Computed values

Within r²SCAN, monoclinic Ag1 Cu2 Sc3 Se6 (No. 10) is found to have a net moment of 0.00 μB per formula unit.